Within PBEsol, Mn2AlB2 MAB phase (Cmmm, no. 65) is found to have a largest Al–ligand distance in the first coordination shell of 2.261 Å.
Within r2SCAN, Al1 Na1 Se2 (C2, no. 5) (uniaxial [010] strain of +1.2%) is found to have a largest Al–ligand distance in the first coordination shell of 2.404 Å and an average transverse strain of -0.167 %.